{"compound": "Ba2SrAu", "space_group": "P4/mmm", "system": "neutral Au vacancy, 32-atom cell", "method": "r2SCAN+SOC", "density of electronic states g(E) within roughly 0.4 eV on either side of the Fermi level [states/eV per atom]": 1.046}
{"compound": "triclinic Cu₄Pt₇", "space_group": "P-1", "system": "neutral Cu vacancy (site 1 of 2), 33-atom supercell", "method": "hybrid DFT (HSE06)", "density of electronic states g(E) within roughly 0.4 eV on either side of the Fermi level [states/eV per atom]": 0.602}
{"compound": "cubic Bi₃Ga₄Sb", "space_group": "P-43m", "method": "DFT-PBEsol", "density of electronic states g(E) within roughly 0.4 eV on either side of the Fermi level [states/eV per atom]": 0.097, "ω_max(Γ) of the simulation cell [cm⁻¹]": 193.9, "GaSb–GaBi mixing energy (F-43m endmembers as reference) [meV per atom]": 5.343}
{"compound": "rhombohedral GaNi₃CuZr", "space_group": "R3m", "method": "r2SCAN+rVV10", "density of electronic states g(E) within roughly 0.4 eV on either side of the Fermi level [states/eV per atom]": 0.679}